## Cu4Cd3Rh (space group I4/mmm)
PBEsol results
remark: doubtful
average nearest-neighbor distance at the 12-coordinate Cd site: 2.757 Å